Simulation summary

| Crystal | Space group | Method | Remark | Result |
|---|---|---|---|---|
| MoSi2Ti | Cm | r2SCAN | - | net magnetic moment 0.00 μB/formula unit |
| FeIrTa6 | Pm-3 | r2SCAN | - | total spin moment 0.00 μB per formula unit |
| V2Mn4GeSi | I4mm | r2SCAN | doubtful; another spin order may be lower | total magnetic moment 2.00 μB/formula unit |
| IrO2 | I41/amd | r2SCAN | - | magnetic moment 0.00 μB per formula unit |
| Gd3RhAl3Ge2 | P-62m | r2SCAN | - | total magnetic moment 21.73 μB per formula unit |
| Fe17MgZn8 | P4/m | r2SCAN | - | net magnetic moment 45.45 μB/formula unit |
| Hf2VS5Te | P3m1 | LDA | another spin order may be lower | magnetic moment per formula unit 1.12 μB |
| MgMnO3 ilmenite | - | r2SCAN+U | - | magnetic moment 3.0 μB per formula unit |
| Hf2O6PbSr | Imm2 | r2SCAN+rVV10 | - | magnetic moment 0.00 μB per formula unit |
| Sr9In5 | P4/mmm | PBEsol | - | total spin moment 0.00 μB/formula unit |
| LiP4Ti3 | R-3m | r2SCAN | - | magnetic moment 0.00 μB per formula unit |
| Ga4SSb2Sn | I-42m | r2SCAN+rVV10 | - | net magnetic moment 0.00 μB per formula unit |